Pt3Se2 (R32); GGA-PBEsol; unit cell volume (hexagonal axes, Z = 3): 276.9 Å³; volume per atom: 18.46 Å³